Computed values

As measured, CrPt3 (Pm-3m) has an ordered moment of 2.22 μB (for Cr, 300 K, ordered alloy) and an ordered moment of 0.27 μB (Cu3Au type, for Pt, ordered state). With LAK, we obtain for L12 CrPt3 a spin magnetic moment of Cr of 3.25 Bohr magnetons and a spin magnetic moment of Pt of 0.24 Bohr magnetons. With RPBE, we obtain for chromium tetraphosphide (C2/c) a spin magnetic moment of Cr of 0.55 Bohr magnetons. In the lab, MgCr2O4 (Fd-3m) shows an ordered moment of 2.63 μB (for Cr, 4.2 K). With r2SCAN+D4, we obtain for magnesium chromite (Fd-3m) a spin magnetic moment of Cr of 2.44 Bohr magnetons.